Calculated properties

1. orthorhombic Mg₇Ag₂Zn₂ (Imm2): r2SCAN field gradient Vzz (Ag) 1.32 ×10²¹ V/m², field gradient's asymmetry (Ag) 0.35
2. tetragonal Ba2YCu3O6 (P4/mmm), carriers: holes: HSE06 (remark: without spin-orbit coupling) least vertical distance from the holes' band to the next, near its edge, in HSE06 0.00 eV
3. LaInSe2 (R-3m): r2SCAN (remark: without LO-TO splitting) highest zone-center phonon frequency 154 cm-1
4. tetragonal Li₄Hg₃Bi (I4/mmm): r2SCAN interband ε2 (3 eV) 6.9, interband ε2 (5 eV) 3.1
5. hexagonal Tb₂OSeF₂ (P6₃/m): r2SCAN (remark: 4f levels left out) energy above hull 0.0 meV/atom, density 7.76 g/cm³
6. CaNb₂O₆(010) [Pbcn] grown on ZrO₂(100) [P4₂/nmc], coincidence cell 2: r2SCAN+rVV10 with HSE06 band edges valence offset (film less substrate) -0.224 eV, conduction offset (film less substrate) -0.631 eV
7. orthorhombic AgCuNiSn (010) surface (Ama2), t_film = 8.9 Å: LDA (remark: doubtful: it includes the strain energy of another functional's geometry) surface energy 1.11 J/m2
8. rhombohedral HgGeF₆ (R3̄): HSE06+BSE binding energy of the lowest direct exciton 1.751 eV, refractive index at 589 nm with excitons 1.619
9. monoclinic AgNiTc₂O₈ (C2/m): r2SCAN+U states at the Fermi level per eV per atom of its element (Ag 4d) 0.042, states at the Fermi level per eV per atom of its element (Ni 3d) 0.39, states at the Fermi level per eV per atom of its element (Tc 4d) 0.96, states at the Fermi level per eV per atom of its element (O 2p) 0.21
10. Au2WSiTe5 (P-1): r2SCAN+rVV10 formation energy -0.02 eV/atom
11. CaCrO4 (I41/amd), (101) surface, ending in O over Cr, O and 2 O: r2SCAN surface energy 0.69 J/m2
12. triclinic Ba₄Ge₂Te₅Se₃ (P1): r2SCAN+rVV10 distance to the next valence band 0.33 eV
13. trigonal LaCoSeO₆ (P312), evaluated at temperature T = 300 K: r2SCAN+U lattice thermal conductivity (a) 11 W/(m K), lattice thermal conductivity (b) 11 W/(m K), lattice thermal conductivity (c) 8.1 W/(m K)
14. orthorhombic MnZn₅ (Amm2): r2SCAN volume 14.1 Å³/atom
15. tetragonal MgSc₃Ag₂ (P4/mmm): HSE06 lowest optical phonon at the zone centre (negative if imaginary) 75.33 cm⁻¹
16. monoclinic Sr₂U₃S₈ (C2/m): r2SCAN+rVV10 states at Fermi level with spin-orbit coupling 0.33 per eV per atom